According to r²SCAN+rVV10 with HSE06 band edges, substitutional antimony on the selenium site (Sb_{Se}) in GaSe2 in No. 1 (1a site at (0.4, 0.49, 0.43)) has a zero phonon line (hole capture at charge -1) of 1.00 eV, a relaxation energy (hole capture at charge -1) of 0.36 eV, a mean phonon energy (hole capture at charge -1) of 18 meV, a lower bound on the Huang Rhys factor (hole capture at charge -1) of 20.6, a classical barrier to nonradiative capture (hole capture at charge -1) of 0.28 eV and an emission peak if radiative (hole capture at charge -1) of 0.64 eV.
According to DFT-r2SCAN, Ba5Ta2O9(O2) in No. 15 has a strongest infrared line of 277 cm-1, a strongest infrared line's intensity of 2386 km/mol, a total infrared intensity of 14094 km/mol and a highest polar longitudinal frequency of 810 cm-1.
At the DD-RSH-CAM level, substitutional nitrogen on the oxygen site (N_{O}) in SrY2Si3O10 in No. 2 (Wyckoff site 2i, x = 0.24, y = 0.89, z = 0.49) shows a transition level above valence band (0/-1) of 4.25 eV and a transition level below conduction band (0/-1) of 4.60 eV.
According to r²SCAN+rVV10, ErAgP2Se6 in P-31c has a layer thickness between outermost nuclei of 3.57 Å, a layer strain when freed of 0.0 %, a layer spacing in the crystal of 6.74 Å and a shortest contact between layers of 3.85 Å.
At the r²SCAN+rVV10 level, La4BiSb2P in No. 10 shows a mean Bader charge (La) of 1.61 e, a mean Bader charge (Bi) of -1.51 e, a mean Bader charge (Sb) of -1.59 e and a mean Bader charge (P) of -1.77 e.
According to DFT-r2SCAN, BiGa(SeO3)3 in No. 19 has a distance to the next valence band of 0.00 eV.
According to r²SCAN+rVV10, LaY4Bi5 in No. 71 has a wavelength (dip in reflectance) of 650 nm and a reflectance (dip in reflectance) of 41 %.
According to DFT-r2SCAN, BaFeRuAs2 in I-4m2 has a largest spin moment within a sphere of 2.74 μB.
At the r²SCAN+U level, Na3Cr(PO4)2 in C2/m shows an elastic constant (C46) of 20.1 GPa.
At the DFT-r2SCAN level, the (10-10) surface of NdMgPt in P-62m (ending in Nd over Pt) shows a work function of 2.87 eV.
According to DFT-HSE06, rhombohedral BaTiO3 in No. 160 has a calculated least direct gap of 4.51 eV, a calculated band gap with spin-orbit coupling of 4.10 eV, a density of 5.98 g/cm³ and an energy above competing phases of -29 meV/atom. In the lab, BaTiO3 (perovskite, P4mm) shows a band gap of 3.3 eV (approximate) and a density of 6 g/cm³ (approximate). In the lab, BaTiO3 (tetragonal, P4mm) shows a smallest direct gap of 3.13 eV (single crystal, 298 K, from k^2 extrapolation, optical absorption edge).
At the r²SCAN with spin–orbit coupling level, La2GeB2O8 in No. 60 shows a valence spin splitting of 0.00 meV, a valence spin splitting coefficient α of 0.00 eV Å, a conduction spin splitting of 0.00 meV and a conduction spin splitting coefficient α of 0.00 eV Å.
According to r²SCAN+rVV10, C2/m Sc2Si2O7(010) on Pm-3m Ca3SnO(100) has a work of separation of 1.57 J/m², a shortest distance across of 1.96 Å and an interface dipole of 0.12 eV.
At the DFT-r2SCAN level, Co3RuPd2 in No. 164 (remark: the magnetic order is undecided) shows a magnetic moment of 0.00 μB per atom.
According to AK13, hexagonal delafossite ScCuO2 ([11-20]–[1-100] shear strain: +3%) has a calculated band gap of 2.71 eV. Experiment gives unstrained ScCuO2 (phase not stated) a band gap of 3.5 eV.
At the DFT-PBEsol level, MoS3 in No. 74 (biaxially strained by -2% in the (001) plane) shows a density of states within about 0.2 eV of the Fermi level of 0.712 states/eV per atom, an energy relative to the unstrained cell of 7.500 meV/atom and a mean in-plane stress, positive in tension of -3.146 GPa.